DFT results

Na2PbI4 (Cmmm) by r2SCAN+rVV10 => elastic tensor component C11 24.2 GPa, elastic tensor component C12 6.1 GPa, elastic tensor component C13 11.8 GPa, elastic tensor component C22 29.8 GPa, elastic tensor component C23 6.5 GPa, elastic tensor component C33 28.8 GPa
Cs2MoS4 (Pnma) by r2SCAN+rVV10 => elastic tensor component C44 7.3 GPa, elastic tensor component C55 9.5 GPa, elastic tensor component C66 8.5 GPa
YSc5Rh6 (No. 65) by r2SCAN => elastic tensor component C44 52.0 GPa, elastic tensor component C55 52.6 GPa, elastic tensor component C66 59.6 GPa
Bi2Sb3 (Cm) by r2SCAN+rVV10 => elastic tensor component C11 93.3 GPa, elastic tensor component C12 26.0 GPa, elastic tensor component C13 23.5 GPa, elastic tensor component C22 93.1 GPa, elastic tensor component C23 23.9 GPa, elastic tensor component C33 38.1 GPa